DFT-r2SCAN gives Ti2Al [I4/mmm] a magnetic moment of 0.00 μB per formula unit.
DFT-r2SCAN gives monoclinic Y<sub>2</sub>NiZn [P2<sub>1</sub>/m] a magnetic moment per formula unit of 0.00 μB.
r²SCAN+rVV10 predicts that orthorhombic ZnGa<sub>2</sub>SnN<sub>4</sub> [Pmn2<sub>1</sub>] has a total magnetic moment of 0.00 μB per formula unit.
r²SCAN+rVV10 gives orthorhombic Rb<sub>2</sub>SbP [P2<sub>1</sub>2<sub>1</sub>2<sub>1</sub>] a total magnetic moment of 0.00 μB per formula unit.
DFT (LDA) gives tetragonal TaMoCo<sub>5</sub>Ni [P4/mmm] a total magnetic moment of 0.00 μB per formula unit.
DFT-r2SCAN predicts that trigonal In<sub>2</sub>Ti<sub>2</sub>Nb<sub>2</sub>N<sub>3</sub> [P-3m1] has a magnetic moment of 0.00 μB/formula unit.
DFT-r2SCAN gives hexagonal BaCdSi [P6<sub>3</sub>/mmc] a total spin moment per formula unit of 0.00 μB.
DFT-r2SCAN gives tetragonal Y<sub>5</sub>NiSe<sub>4</sub> [I4/m] (remark: the magnetic order is undecided) a magnetic moment of 0.81 μB per formula unit.
DFT-r2SCAN predicts that K3LiIrO4 [C2/c] has a net magnetisation per formula unit of 0.00 Bohr magnetons.
DFT-r2SCAN predicts that Cu4GeS4 [P21/c] has a magnetic moment of 0.00 μB/formula unit.
r²SCAN+rVV10 gives rhombohedral LiGeCl<sub>3</sub> [R3c] a magnetic moment of 0.00 μB/formula unit.
r²SCAN+rVV10 predicts that monoclinic Rb<sub>2</sub>NpO<sub>2</sub>Cl<sub>4</sub> [C2/m] has a net moment of 1.00 μB/formula unit.
DFT-r2SCAN predicts that monoclinic Ti<sub>6</sub>C<sub>2</sub>N [C2/m] has a total magnetic moment of 0.5 μB/formula unit.
r²SCANh gives monoclinic HgTa<sub>4</sub>O<sub>11</sub> [C2/c] a net moment of 0.00 μB/formula unit.
r²SCAN+U gives triclinic Ni<sub>2</sub>ZrO<sub>5</sub> [P1] a total magnetic moment of 2.0 μB per formula unit.
DFT-r2SCAN predicts that orthorhombic ditantalum boride [Cmcm] has a net magnetic moment of 0.00 μB per formula unit.
DFT-PBEsol gives monoclinic HfMnO<sub>4</sub> [P2/c] (remark: not the ground state) a net moment per formula unit of 3.0 μB.
DFT-r2SCAN gives tetragonal YMnPdSi<sub>2</sub> [I-4m2] a total magnetic moment of 0.00 μB per formula unit.
r²SCAN+rVV10 predicts that La2MgGeO6 [R-3] has a total spin moment per formula unit of 0.00 μB.
DFT-PBE predicts that orthorhombic SrPb<sub>2</sub>AcO<sub>6</sub> [Imm2] has a total magnetic moment of 0.00 μB/formula unit.
r²SCAN+U gives rhombohedral cobalt hexafluorozirconate [R-3m] a net magnetic moment of 0.00 μB per formula unit.
r²SCAN+rVV10 predicts that Cd3MnTe4 [Pmm2] has a net moment per formula unit of 0.00 μB.
DFT-r2SCAN predicts that Mg2Rh3Te [P-3m1] has a total spin moment per formula unit of 0.94 μB.
DFT-PBE predicts that tetragonal TiMo<sub>3</sub>Co<sub>8</sub> [P-4m2] (remark: another spin order may be lower) has a net magnetisation per formula unit of 4.05 Bohr magnetons.